Simulation summary

According to HSE06, yttrium at the silicon position (Y_Si) in a-Si0.3333O0.6667 (remark: this method failed its lab check; a learned potential made the glass; HSE06 spreads holes too much in silica) has a site-to-site standard deviation of the ε(0/-1) transition level relative to the valence band maximum of 0.39 eV. According to HSE06, an interstitial copper atom (Cu_i) in a-W0.25O0.75 (remark: this method failed its lab check; a learned potential made the glass) has a site-to-site standard deviation of the ε(+2/+1) transition level relative to the valence band maximum of 0.26 eV.